DFT results

[LAK] Sc3Al4Ge2 (P-62m): unit cell volume (Z = 1) = 163.8 Å³
[r2SCAN meta-GGA] LaYAl₆ (R3m): unit cell volume (hexagonal axes) = 1499 Å³, number of formula units Z = 9